First-principles data

formula & symmetry & theory & result \\
\hline
K$_{3}$Fe$_{2}$O$_{4}$ & Fdd2, orthorhombic & PBEsol+DMFT at 600 K with no U on the anions & optical absorption edge of the insulator at α = 5 μm⁻¹ from dynamical mean-field theory 3.1 eV; α(633 nm) from DMFT 1.2 per μm; 633 nm optical reflectivity within DMFT 10 %; solar-weighted absorptance of the 200-nm-thick insulator film from dynamical mean-field theory 20 % \\
Y$_{3}$NiGa$_{3}$Si$_{2}$ & P31m, trigonal & r2SCAN & DOS near E$_{F}$ (about ±0.4 eV) 0.415 states/eV per atom \\